Crystal, Space group, System, Functional, Remark, Result
CuGa3Gd2, P3m1, -, r²SCAN, -, "electrons per atom (filled shells, Ga 4s) 1.1; band centre from the Fermi level (filled shells, Ga 4s) -6.73 eV; electrons per atom (filled shells, Ga 4p) 2.3; band centre from the Fermi level (filled shells, Ga 4p) -2.57 eV"
rutile MgF2, P42/mnm, "interstitial Cu, in the growth that favours it most", r2SCAN with HSE06 band edges, further charges may be stable, formation energy with Fermi level at valence band top (charge +3) -4.91 eV; formation energy with Fermi level at valence band top (charge +2) -4.72 eV; formation energy with Fermi level at valence band top (charge +1) -1.42 eV; formation energy with Fermi level at valence band top (charge 0) 6.29 eV; formation energy with Fermi level at valence band top (charge -1) 14.05 eV
AuNTiZr2, P4/mmm, -, r²SCAN, -, states at Fermi level with spin-orbit coupling 0.45 per eV per atom
AgMgSn2Sr, I-4m2, +3% uniaxial strain parallel to [001], GGA-PBEsol, -, lowest optical phonon at the zone centre (negative if imaginary) 45.61 cm⁻¹